We ran DFT (r2SCAN) on orthorhombic CuPO$_3$ (space group No. 19) and found that its magnetic moment is 0.00 μB/formula unit.
We ran DFT (r2SCAN) on orthorhombic ZnFe$_5$Ti$_6$ (space group No. 71) and found that its net magnetic moment is 1.39 μB per formula unit.
We ran DFT (r2SCAN) on CaMgGe2O6 (space group R3) and found that its total magnetic moment per formula unit is 0.00 μ_B.
We ran DFT (r2SCAN) on Ba2PdAs (space group P21/m) and found that its total spin moment is 0.37 μB per formula unit.
When hexagonal CoMg$_2$ (space group No. 180) is calculated with DFT (PBEsol) (remark: another spin order may be lower), the net magnetic moment is 0.98 μB per formula unit.
We ran DFT (r2SCAN) on tetragonal PbFeBa$_2$O$_6$ (space group No. 123) (remark: another spin order may be lower) and found that its net magnetic moment is 3.90 μB per formula unit.
We ran DFT (r2SCAN) on hexagonal PdCo$_3$ (space group No. 194) and found that its total magnetic moment per formula unit is 5.98 μB.
We ran DFT (r2SCAN) on hexagonal ZnCuNi$_3$La (space group No. 187) and found that its total spin moment is 0.00 μB per formula unit.
When orthorhombic Ga$_3$CuP$_2$S$_2$ (space group No. 31) is calculated with DFT (r2SCAN), the magnetic moment is 0.00 μB per formula unit.
We ran r2SCAN+U on K7Mo3O13 (space group Cmc21) (remark: the magnetic order is undecided) and found that its net moment is 1.00 μB/formula unit.
We ran r2SCANh on orthorhombic TaCu$_2$KS$_4$ (space group No. 40) and found that its magnetic moment is 0.00 μB per formula unit.
When rhombohedral VMn$_3$Li$_2$O$_8$ (space group No. 166) is calculated with DFT (r2SCAN) (remark: another spin order may be lower), the magnetic moment is 11.51 μB/formula unit.
When tetragonal InFe$_6$Sb (space group No. 123) is calculated with DFT (r2SCAN) (remark: another spin order may be lower), the net magnetic moment is 16.06 μB per formula unit.
When CaTi2SnO6 (space group Pmc21) is calculated with DFT (r2SCAN), the magnetic moment per formula unit is 0.00 μB.
When PrRu3C2 (space group #191) is calculated with LAK (remark: another spin order may be lower), the magnetic moment is 1.94 μB/formula unit.
We ran vdW-DF-cx on SrCaN (space group C2/m) and found that its total magnetic moment is 0.00 μB/formula unit.
We ran revPBE on orthorhombic Cr$_2$LiNaF$_8$ (space group No. 71) (remark: another spin order may be lower) and found that its total spin moment is 6.0 μB/formula unit.
We ran TPSS on tetragonal AlTiP$_2$ (space group No. 115) (remark: another spin order may be lower) and found that its total spin moment per formula unit is 0.93 μB.
When CoSc3N (space group Pm-3m) is calculated with hybrid DFT (HSE06) (remark: another spin order may be lower), the total magnetic moment is 0.78 μB per formula unit.
We ran DFT (r2SCAN) on orthorhombic Mn$_2$Ca$_3$O$_7$ (space group No. 63) (remark: other calculations of this phase find no net moment) and found that its total magnetic moment is 6.0 μB per formula unit.
When trigonal Ta$_3$Ti$_2$C$_3$Br (space group No. 164) is calculated with DFT (r2SCAN), the magnetic moment is 0.00 μB/formula unit.
When cubic Sr$_2$Ge (space group No. 225) is calculated with DFT (r2SCAN), the magnetic moment is 0.00 μB per formula unit.
When orthorhombic Zn$_4$CdTe$_4$Se (space group No. 44) is calculated with r2SCAN+rVV10, the total spin moment per formula unit is 0.00 μB.
We ran DFT (r2SCAN) on monoclinic CoTi$_2$Si$_2$ (space group No. 12) and found that its total magnetic moment is 0.00 μB per formula unit.